Simulation summary

With r²SCAN, we obtain for the (110) face of cubic RbCdF₃ (Pm3̄m) (top layer half a layer of F, then RbCdF, from the bulk band edges) a CBM depth below vacuum of 3.6 eV.
With r²SCAN, we obtain for the (001) face of B-Ta₂O₅ (13.4-Å-thick slab) a CBM depth below vacuum of 5.7 eV. Experiment gives Ta2O5 (phase not stated) a surface electron affinity of 3.3 eV.